First-principles data

## orthorhombic LiNiSbO4 (Pmc21, #26)
r2SCAN+U results
magnetic moment: 0.00 μB/formula unit

## Ru$_{7}$Co (P-6m2)
N12 results
remark: other calculations of this phase find no net moment
magnetic moment: 1.10 μB/formula unit

## Ba4Fe2Te5I4 (I4/m)
r2SCAN+rVV10 results
magnetic moment: 0.00 μB/formula unit

## LaFeSnO$_{5}$ (P4/nmm)
r2SCAN+U+rVV10 results
magnetic moment: 0.00 μB/formula unit

## Cs$_{4}$PdPb$_{4}$ (I-4)
r2SCAN results
magnetic moment: 0.00 μB/formula unit

## Sr$_{3}$In$_{2}$P$_{4}$ (Pnnm)
HSE06 results
magnetic moment: 0.00 μB/formula unit

## AgIr (P4/mmm)
PBE results
remark: doubtful; another spin order may be lower
magnetic moment: 0.70 μB/formula unit

## Hf$_{2}$TiO$_{6}$ (C2/m)
r2SCAN results
magnetic moment: 0.00 μB/formula unit

## Ca2RhZn6 (R-3m)
r2SCAN results
magnetic moment: 0.00 μB/formula unit

## gallium selenide (Pmn2$_{1}$)
vdW-DF-cx results
magnetic moment: 0.00 μB/formula unit

## Ti$_{4}$NbC$_{4}$ (I4/m)
r2SCAN results
magnetic moment: 0.00 μB/formula unit

## CrMn$_{2}$As$_{3}$ (Pm)
PBE results
remark: another spin order may be lower
magnetic moment: 5.54 μB/formula unit

## Mg$_{2}$Ir$_{2}$Sn (P4/mbm)
r2SCAN results
magnetic moment: 0.00 μB/formula unit

## Ba$_{2}$MnO$_{4}$ (Pna2$_{1}$)
r2SCAN+U results
magnetic moment: 0.00 μB/formula unit

## LiCrS2 (P-3m1)
PBE results
remark: not the ground state
magnetic moment: 3.0 μB/formula unit

## P2O3 (P21)
HSE06+D3 results
magnetic moment: 0.00 μB/formula unit

## Zr$_{3}$ON (C2/m)
r2SCAN results
magnetic moment: 0.00 μB/formula unit

## vanadium ditelluride (P-3m1)
r2SCAN+SOC results
remark: other calculations of this phase find no net moment
magnetic moment: 1.30 μB/formula unit

## RbAgUSe$_{3}$ (Cmcm)
r2SCAN+rVV10 results
magnetic moment: 2.00 μB/formula unit

## Li$_{2}$Ta$_{3}$N$_{5}$ (C2/m)
r2SCAN results
magnetic moment: 0.00 μB/formula unit

## BaCdZnO3 (Pmmn)
r2SCAN results
magnetic moment: 0.00 μB/formula unit

## Ag4CuI4Br (I-4)
r2SCAN+rVV10 results
magnetic moment: 0.00 μB/formula unit

## Sr2LaGa11O20 (Cm)
r2SCAN+rVV10 results
magnetic moment: 0.00 μB/formula unit

## Bi6O5F8 (P21/c)
r2SCAN results
magnetic moment: 0.00 μB/formula unit